Computed values

LDA run on Co3Ni3PdZn (space group P4mm) (remark: another spin order may be lower) finished: magnetic moment = 6.82 μB per formula unit
r²SCAN run on Co3Pt5 (space group P4/mmm) finished: magnetic moment = 8.08 μB per formula unit
r²SCAN run on Rb4CdNp3O12 (space group Im-3m) finished: magnetic moment = 0.00 μB per formula unit
r²SCAN+rVV10 run on PtAu2O5 (space group P-1) finished: magnetic moment = 0.00 μB per formula unit
r²SCAN+rVV10 run on NaMnAsO4 (space group Pnma) finished: magnetic moment = 0.00 μB per formula unit
r²SCAN run on K4Ge2Si3O12 (space group R-3c) finished: magnetic moment = 0.00 μB per formula unit
r²SCAN run on Sc2GeS (space group I4_1/amd) finished: magnetic moment = 0.00 μB per formula unit
r²SCAN run on LaNi2GeSb (space group P4/nmm) finished: magnetic moment = 0.00 μB per formula unit
HSEsol run on GdMg11FeSi11O36 (space group Pm) (remark: the magnetic order is undecided) finished: magnetic moment = 2.00 μB per formula unit
WC run on CsRbVF2Br4 (space group I-4m2) (remark: another spin order may be lower) finished: magnetic moment = 1.00 μB per formula unit
r²SCAN+rVV10 run on YZnAsTe (space group P3m1) finished: magnetic moment = 0.00 μB per formula unit
r²SCAN run on Li4BaPd2 (space group I4/mmm) finished: magnetic moment = 0.00 μB per formula unit
r²SCAN run on Pd3Bi2S2 (space group C2/m) finished: magnetic moment = 0.00 μB per formula unit
r²SCAN run on CaZnSiH (space group P4/nmm) finished: magnetic moment = 0.00 μB per formula unit
GGA-PBE run on C15 TaCo2 (space group Fd-3m) finished: magnetic moment = 0.72 μB per formula unit
r²SCAN run on NbVB3 (space group Cmcm) finished: magnetic moment = 0.00 μB per formula unit
r²SCAN run on La2Y3Ge3 (space group P63/mcm) finished: magnetic moment = 0.00 μB per formula unit
ωB97X run on SrVF6 (space group R-3m) (remark: another spin order may be lower) finished: magnetic moment = 1.00 μB per formula unit
vdW-DF-cx run on WTe5 (space group Cmcm) finished: magnetic moment = 0.00 μB per formula unit
r²SCAN run on ThTcCo (space group Imma) finished: magnetic moment = 0.00 μB per formula unit
GGA-PBEsol run on RhCo (space group P-6m2) finished: magnetic moment = 2.47 μB per formula unit
r²SCAN run on SrNiSn (space group Pnma) finished: magnetic moment = 0.00 μB per formula unit
r²SCAN run on Rb2BaAu4 (space group Immm) finished: magnetic moment = 0.00 μB per formula unit
r²SCAN run on AuIrO4 (space group R-3m) (remark: the magnetic order is undecided) finished: magnetic moment = 0.70 μB per formula unit
r²SCAN run on Ni2BeSi2 (space group I4/mmm) finished: magnetic moment = 0.00 μB per formula unit
r²SCAN run on BaCoZn3 (space group Pm-3m) finished: magnetic moment = 0.00 μB per formula unit
GGA-PBEsol run on Sc5Ge2Te2 (space group Cmce) finished: magnetic moment = 0.00 μB per formula unit
r²SCAN run on LiMn4O5 (space group C2/m) finished: magnetic moment = 0.00 μB per formula unit
r²SCAN+rVV10 run on Cu2HgGeSe3S (space group Cm) finished: magnetic moment = 0.00 μB per formula unit
GGA-PBE run on VTaMoNbO8 (space group Cmm2) (remark: doubtful; another spin order may be lower) finished: magnetic moment = 2.21 μB per formula unit
PBE0 run on hexagonal Laves phase YOs2 finished: magnetic moment = 0.00 μB per formula unit
r²SCAN run on MgZrN2 (space group P3m1) finished: magnetic moment = 0.00 μB per formula unit